Computed values

Crystal, Symmetry, Method, Result, measured
wulfenite (PbMoO4), I41/a, DFT (r2SCAN), shear elastic modulus 26.2 GPa; Young's modulus 70.5 GPa; Poisson's ratio σ 0.34; density ρ 6.79 g cm⁻³; B 75.0 GPa; universal elastic anisotropy index 0.86, "shear modulus 24.5 GPa (wulfenite, single crystal, 298 K, isotropic average), Young's modulus 66 GPa, Poisson's ratio 0.342 (298 K, Hill average from single-crystal elastic constants, ultrasonic pulse), density 6.8 g/cm³ (wulfenite, given as specific gravity), bulk modulus 70.71 GPa (298 K, adiabatic, Hill average from single-crystal elastic constants, ultrasonic pulse)"
Ni₈CoY₃, R3̄m, DFT (r2SCAN), shear elastic modulus 52.2 GPa; Young's modulus 139 GPa; Poisson's ratio σ 0.33; density ρ 7.77 g cm⁻³; B 137 GPa; universal elastic anisotropy index 0.20, -
iridarsenite (IrAs₂), -, DFT (r2SCAN), shear elastic modulus 111 GPa; Young's modulus 273 GPa; Poisson's ratio σ 0.23; density ρ 10.7 g cm⁻³; B 167 GPa; universal elastic anisotropy index 0.42, density 10.86 g/cm³ (300 K)
CsSb₂O₈P, C2/m, DFT (r2SCAN), shear elastic modulus 49.2 GPa; Young's modulus 124 GPa; Poisson's ratio σ 0.26; density ρ 4.56 g cm⁻³; B 84.0 GPa; universal elastic anisotropy index 0.71, -
Cr₃Ta₂Ge, Cmcm, DFT (r2SCAN), shear elastic modulus 129 GPa; Young's modulus 329 GPa, -
PtNi₈Sc₃, R3m, DFT (r2SCAN), shear elastic modulus 80 GPa; Young's modulus 208 GPa, -
Pt₃Sc₂Ge₂, Pbam, DFT (r2SCAN), shear elastic modulus 80.5 GPa; Young's modulus 208 GPa; Poisson's ratio σ 0.29; density ρ 11.6 g cm⁻³; B 165 GPa; universal elastic anisotropy index 0.10, -
YMg2Ge2, I4/mmm, DFT (r2SCAN), shear elastic modulus 25.0 GPa; Young's modulus 66.7 GPa; Poisson's ratio σ 0.34; density ρ 4.49 g cm⁻³; B 67.5 GPa; universal elastic anisotropy index 1.7, -
TaFe4P2, P42/mnm, DFT (r2SCAN), shear elastic modulus 53 GPa; Young's modulus 145 GPa, -
CdAgSr₂BaS₃F₃, P4̄m2, DFT (r2SCAN), shear elastic modulus 30 GPa; Young's modulus 76 GPa, -
BaIrSi, P4/nmm, r2SCAN+rVV10, shear elastic modulus 25.1 GPa; Young's modulus 61.8 GPa; Poisson's ratio σ 0.23; density ρ 7.18 g cm⁻³; B 26.1 GPa; universal elastic anisotropy index 7.0, -
UNaN₂, R3̄m, DFT (r2SCAN), shear elastic modulus 49 GPa; Young's modulus 125 GPa, -